When InVTi$_{2}$ [P4/mmm, No. 123] is calculated with DFT (r2SCAN), the shear modulus is 46 GPa.
When ScNiCu2 [I4/mmm] is calculated with DFT (r2SCAN), the volume per atom is 13.2 Å³/atom.
We ran HSE06 with spin–orbit coupling on electron transport in Li$_{10}$B$_{14}$O$_{25}$Cl$_{2}$ [F23, No. 196] and found that its Seebeck coefficient at 900 K and a carrier concentration of 1e+18 cm⁻³ is -656 uV/K, its Seebeck coefficient at 900 K and a carrier concentration of 1e+19 cm⁻³ is -457 uV/K, its Seebeck coefficient at 900 K and a carrier concentration of 1e+20 cm⁻³ is -259 uV/K and its Seebeck coefficient at 900 K and a carrier concentration of 1e+21 cm⁻³ is -56 uV/K.
When FeSi-type ruthenium monosilicide is calculated with r2SCAN+rVV10, the calculated density is 8.29 g cm⁻³, the formation energy with respect to competing phases is -77 meV per atom and the cohesive energy is 6.41 eV/atom. Experimentally, it has a density of 8.3 g/cm³ (cubic, T^4).
When a Hf–Li defect pair ($\mathrm{Hf_{Al}}$–$\mathrm{Li_{Al}}$) in wurtzite aluminum nitride is calculated with PBE0, the complex binding energy for ($\mathrm{Hf_{Al}}$-$\mathrm{Li_{Al}}$)$^{•}$ from $\mathrm{Hf_{Al}}^{•}$ + $\mathrm{Li_{Al}}^{×}$ (positive if bound) is 0.44 eV, the complex binding energy for ($\mathrm{Hf_{Al}}$-$\mathrm{Li_{Al}}$)$^{×}$ from $\mathrm{Hf_{Al}}^{•}$ + $\mathrm{Li_{Al}}$′ (positive if bound) is 0.84 eV and the complex binding energy for ($\mathrm{Hf_{Al}}$-$\mathrm{Li_{Al}}$)′ from $\mathrm{Hf_{Al}}^{•}$ + $\mathrm{Li_{Al}}$′′ (positive if bound) is 1.37 eV.
We ran PBEsol+D3(BJ) on a neutral missing As atom ($\mathrm{v_{As}}$) (site 7 of 7) in Al$_{5}$Ga$_{3}$PAs$_{7}$ [Pm, No. 6] (32-site supercell) (remark: doubtful: the moment doesn't fit the electron count, so bands are partly filled on this k-mesh) and found that its cell spin magnetic moment is 0.617 μ_B and its largest atomic spin magnetic moment is 0.049 μ_B.
We ran HSE03 on a sheet of Mg2NiBr6 [C2/m] (1 layer) and found that its surface IP is 7.60 eV.
When MnAs$_{2}$O$_{4}$ [P4$_{2}$/mbc, No. 135] is calculated with r2SCAN+U, the volume per atom is 15.2 Å³/atom.
We ran r2SCAN+rVV10 with HSE06 band edges on the trigonal BaMg$_{2}$Sb$_{2}$(10-11)/TiO$_{2}$(100) [P4$_{2}$/mnm] heterointerface and found that its E$_{v}$(BaMg$_{2}$Sb$_{2}$) - E$_{v}$(TiO$_{2}$) is 3.25 eV and its E$_{c}$(BaMg$_{2}$Sb$_{2}$) - E$_{c}$(TiO$_{2}$) is 1.04 eV.
We ran DFT (r2SCAN) on Al$_{3}$FeZr$_{3}$Ge$_{2}$ [P-62m, No. 189] and found that its N(E$_{F}$) is 0.46 per eV per atom.
We ran DFT (r2SCAN) on Np$_{2}$CaSr$_{3}$N$_{6}$ [C2/m, No. 12] and found that its V$_{zz}$(Ca) is -5.47 ×10²¹ V/m², its Ca quadrupolar asymmetry parameter η$_{Q}$ is 0.27, its Ca NQCC (absolute value) is 5.39 MHz and its maximum calcium nuclear quadrupole resonance (NQR) frequency is 1.15 MHz.
We ran DFT (r2SCAN) on CrSr$_{3}$N$_{4}$ [Pnma, No. 62] and found that its r2SCAN band gap without spin-orbit coupling is 1.90 eV.
We ran HSE06 with spin–orbit coupling on electron transport in Rb$_{2}$SiAs$_{2}$ [Ibam, No. 72] and found that its (S²σ/τ)_max at T = 300 K is 15 ×10¹⁰ W/(m K² s), its (S²σ/τ)_max at T = 600 K is 38 ×10¹⁰ W/(m K² s) and its (S²σ/τ)_max at T = 900 K is 56 ×10¹⁰ W/(m K² s).
When Au$_{2}$Pt$_{3}$Ba$_{8}$ [C2/m, No. 12] is calculated with DFT (r2SCAN), the N(E$_{F}$) is 0.51 per eV per atom.
We ran r2SCAN+rVV10 on PaBi$_{3}$Na$_{3}$Se$_{8}$ [R-3m, No. 166] and found that its density of states effective mass for electrons is 0.52 m_e, its effective density of states at the conduction band edge at 300 K is 9.5e+18 cm^-3, its ΔE to next CB (same spin) is 0.14 eV, its hole effective mass is 46 m_e, its m$_{dh}$* is 14 m_e and its effective density of states for holes at T = 300 K is 1.3e+21 cm^-3.
We ran DFT (r2SCAN) on Zn$_{3}$Au$_{9}$La [C2/m, No. 12] and found that its average Bader volume of La is 20.5 Å³, its average Bader volume of Au is 20.1 Å³ and its average Bader volume of Zn is 11.5 Å³.
We ran r2SCAN+rVV10 with HSE06 band edges on P3121 GeO2(10-11) on F-43m AlSb(110) and found that its E$_{v}$(GeO$_{2}$) - E$_{v}$(AlSb) is -3.60 eV and its E$_{c}$(GeO$_{2}$) - E$_{c}$(AlSb) is 0.28 eV.
When Ba2GeSiN4 [I-4] is calculated with DFT (r2SCAN), the calculated bandgap energy is 2.79 eV.
When a neutral missing Te atom ($\mathrm{v_{Te}}$) (next to 3 Zr) in TiZrSe$_{2}$Te$_{2}$ [P3m1, No. 156] (relative to the pure elements, supercell of 24 atoms) is calculated with HSE06+D3(BJ) (remark: doubtful: it includes the strain energy of another functional's geometry), the formation enthalpy is 3.59 eV.
When Zn$_{2}$KRbAs$_{2}$ [P-3m1, No. 164] is calculated with r2SCAN+rVV10, the V$_{zz}$(Rb) is -5.43 ×10²¹ V/m², the Rb quadrupolar asymmetry parameter η$_{Q}$ is 0.00, the Rb NQCC (absolute value) is 17.5 MHz, the maximum rubidium nuclear quadrupole resonance (NQR) frequency is 8.76 MHz, the V$_{zz}$(K) is -1.33 ×10²¹ V/m² and the K quadrupolar asymmetry parameter η$_{Q}$ is 0.00.
We ran r2SCAN+rVV10 on the cubic LaH$_{2}$(111)/rock-salt MgO(100) interface and found that its d$_{min}$ (film–substrate) is 2.11 angstrom and its interfacial dipole is 0.539 eV.
When the (110) facet of Y$_{5}$Te [P4/mmm, No. 123] (5.4 Å thick film) is calculated with DFT (r2SCAN), the work function Φ is 3.09 eV.
We ran hybrid DFT (HSE06) on LuMoO4 [C2/c] and found that its volume per atom is 11.7 Å³/atom.
We ran DFT (PBEsol) on As4N6O [Pnnm] (remark: doubtful) and found that its orientationally averaged effective hole mass (harmonic average) is 3.801 m_e.